Computed values

| crystal | symmetry | theory | unit-cell volume (Z = 4) [Å³] | volume per atom [Å³] |
|---|---|---|---|---|
| CsLuSn<sub>2</sub>O<sub>6</sub> | Cmcm | DFT (r2SCAN) | 789.6 | 19.74 |